Calculated properties

Calculations on Cl5TiTl2 in Pmmm, no. 47 with r2SCAN+U+rVV10 yield a magnitude of m_s(Ti) with SOC of 0.82 Bohr magnetons. Calculations on FrTiPo2 in C2/c with r2SCAN+rVV10 yield a magnitude of m_s(Ti) with SOC of 1.00 Bohr magnetons. Calculations on RaCuCmO2(BO3) in P4bm, no. 100 with r2SCAN+U yield a magnitude of m_s(Cu) with SOC of 0.59 Bohr magnetons and a size of the spin moment μ_S per curium atom with spin-orbit interaction included of 6.34 Bohr magnetons. Calculations on Fr2IrNa2O4 in C2/m, no. 12 with r²SCAN yield a magnitude of m_s(Ir) with SOC of 1.13 Bohr magnetons and a magnitude of m_s(O) with SOC of 0.26 Bohr magnetons. Calculations on CuO7RaTe2 in Ama2, no. 40 with r²SCAN yield a magnitude of m_s(Cu) with SOC of 0.67 Bohr magnetons. Calculations on BiCsEu in P4/nmm, no. 129 with r2SCAN+rVV10 yield a magnitude of m_s(Eu) with SOC of 6.91 Bohr magnetons and a net spin magnetic moment including spin–orbit interaction of 6.99 μB per formula unit. Calculations on Am2O2Se in P-3m1 with r²SCAN yield a magnitude of m_s(Am) with SOC of 5.24 Bohr magnetons and a net spin magnetic moment including spin–orbit interaction of 11.68 μB per formula unit. With r²SCAN, we obtain for Ta2VB6 in P6/mmm a magnitude of m_s(V) with SOC of 0.43 Bohr magnetons. With r2SCAN+rVV10, we obtain for MnS6Te2 in C2/m, no. 12 a magnitude of m_s(Mn) with SOC of 2.93 Bohr magnetons. With r2SCAN+rVV10, we obtain for AcCa2S6U in R3, no. 146 a magnitude of m_s(U) with SOC of 1.10 Bohr magnetons. Calculations on CoGeIr in Pnma, no. 62 with r²SCAN yield a magnitude of m_s(Co) with SOC of 1.61 Bohr magnetons and a net spin magnetic moment including spin–orbit interaction of 1.54 μB per formula unit. With r²SCAN, we obtain for BaN2Pu in P63/mmc, no. 194 a magnitude of m_s(Pu) with SOC of 3.55 Bohr magnetons, a magnitude of m_s(N) with SOC of 0.18 Bohr magnetons and a net spin magnetic moment including spin–orbit interaction of 3.85 μB per formula unit.